With r2SCAN+U, we obtain for m = 4 monophosphate tungsten bronze W2O4(PO4) (remark: has imaginary modes) a most imaginary phonon frequency of -345 cm-1. Calculations on AlCrTiO6 [P42nm] with r2SCAN+U (remark: has imaginary modes) yield a most imaginary phonon frequency of -122 cm-1. With r2SCAN meta-GGA, we obtain for BaBiBS4 [C2/m] (remark: has imaginary modes) a most imaginary phonon frequency of -34 cm-1, a highest phonon frequency of 919 cm-1 and a highest longitudinal phonon frequency at gamma of 916 cm-1. Calculations on LaH3 [Fm-3m] with r2SCAN meta-GGA (remark: has imaginary modes) yield a most imaginary phonon frequency of -185 cm-1. With r2SCAN meta-GGA, we obtain for WO3 [R-3c] (remark: has imaginary modes) a most imaginary phonon frequency of -287 cm-1 and a highest phonon frequency of 1063 cm-1. With r2SCAN meta-GGA, we obtain for Ba3ZrTi2O9 [P-3m1, #164] (remark: has imaginary modes) a most imaginary phonon frequency of -122 cm-1 and a highest phonon frequency of 778 cm-1. With r2SCAN+U, we obtain for Na5Co3F14 [P21/c, #14] (remark: has imaginary modes) a most imaginary phonon frequency of -34 cm-1, a highest phonon frequency of 626 cm-1 and a highest longitudinal phonon frequency at gamma of 626 cm-1. Calculations on BaCoSbO5 [C2/c, #15] with r2SCAN+U (remark: has imaginary modes) yield a most imaginary phonon frequency of -15 cm-1, a highest phonon frequency of 801 cm-1 and a highest longitudinal phonon frequency at gamma of 797 cm-1.